HSE06 with spin–orbit coupling run on aluminate sodalite Cd4Al6O12S, electrons as charge carriers finished: highest power factor over relaxation time (300 K) = 2.6 ×10¹⁰ W/(m K² s), highest power factor over relaxation time (600 K) = 7.2 ×10¹⁰ W/(m K² s), highest power factor over relaxation time (900 K) = 13 ×10¹⁰ W/(m K² s)
r²SCAN run on Ta2Ru3Pt2 (C2/m) finished: absorption of a small sphere in water (400 to 700 nm) = 9.2 μm²/μm³, absorption of a small sphere in water (700 to 1350 nm) = 3.4 μm²/μm³
r²SCAN with spin–orbit coupling run on Cu2CoGa (P4/mmm) finished: spin magnetisation = 0.41 T
r²SCAN+U run on BaNi2TiO6 (C2/m) (remark: the magnetic order is undecided) finished: largest atomic moment = 1.69 μB, lead of parallel spins over the best other order = -47 meV per magnetic atom
r²SCAN run on Hf4TiIn3 (P4/mmm) finished: unscreened plasma energy of free electrons = 3.93 eV, least unscreened plasma energy over polarisations = 2.29 eV, lowest plasmon = 14.35 eV, sunlight absorbed by an opaque piece = 45 %, daylight through a 10 nm film = 25 %, width of hyperbolic range = 0.00 eV
HSE06 run on blue gold (AuIn2), +0.5% equibiaxial strain in (110) finished: lowest optical phonon at the zone centre (negative if imaginary) = 110.8 cm⁻¹
r²SCAN run on O3-NaScO2 finished: hole mass (in the ab plane) = 1.3 m_e, hole mass (along c) = 7.2 m_e
r²SCAN run on Dy4MgRh (F-43m) finished: elastic constant (C11) = 90.3 GPa, elastic constant (C12) = 39.9 GPa, elastic constant (C44) = 24.6 GPa